First-principles data

Crystal; Space group; System; Method; Result
ikunolite (Bi4S3); -; (0001) slab; r²SCAN+D4; E_surf 0.16 J m-2
GdTlPo2; R-3m, No. 166; -; r²SCAN+rVV10; absolute value of the spin moment μS at the Gd site (SOC included) 7.02 Bohr magnetons